DFT results

Within r2SCAN, Ag<sub>3</sub>PtF<sub>7</sub> (Cm) (remark: signs depend on the cell's orientation) is found to have a r<sub>31</sub>^ion of 0.93 pm/V, a r<sub>53</sub>^ion of -0.21 pm/V, a r<sub>33</sub>^ion of -1.45 pm/V, a r<sub>51</sub>^ion of -0.73 pm/V, a r<sub>13</sub>^ion of -0.03 pm/V and a r<sub>62</sub>^ion of 1.23 pm/V. Within r2SCAN, Ba5Nb2O10 (Cmc21) (remark: has imaginary modes) is found to have a minimum phonon frequency (negative if imaginary) of -77 cm^-1 and a maximum phonon frequency of 790 cm^-1. Cu<sub>4</sub>O(SeO<sub>3</sub>)<sub>3</sub> (P-1) was studied in r2SCAN, where its net magnetization equals 0.00 μB per atom. Within r2SCAN with HSE06 band edges, WIr on c-BN(110) (remark: this method failed its lab check) is found to have a barrier height Φ<sub>Bn</sub> of 3.12 eV and a barrier height Φ<sub>Bp</sub> of 2.66 eV.